Formula  Symmetry  System  Method  Surface energy γ [J/m^2]
MgSb2Se4  Cmc2_1  (023) face  r²SCAN+rVV10  0.3